First-principles data

Within r²SCAN, Ag2Al2Se3S in C2 is found to have an electron Fröhlich coupling constant of 0.460, an Eb (electron polaron) of 15 meV, a m*_pol (electron) of 0.20 m₀ and an effective LO phonon energy ħω_LO of 33 meV.
Within r²SCAN, Ba2ZnF6 in Cmce is found to have an electron Fröhlich coupling constant of 4.66, an Eb (electron polaron) of 198 meV, a m*_pol (electron) of 2.0 m₀ and an effective LO phonon energy ħω_LO of 40 meV.
Within r²SCAN, Sr3TbRhO6 in R-3c is found to have an electron Fröhlich coupling constant of 5.39, an Eb (electron polaron) of 305 meV and an effective LO phonon energy ħω_LO of 52 meV.
Within r²SCAN, TlCuHfS3 in Cmcm is found to have an electron Fröhlich coupling constant of 1.87, an Eb (electron polaron) of 48 meV, a m*_pol (electron) of 1.0 m₀, a dimensionless Fröhlich hole–phonon coupling constant of 2.12, a hole-polaron binding energy Eb of 53 meV and an effective mass of the hole polaron of 1.4 m₀.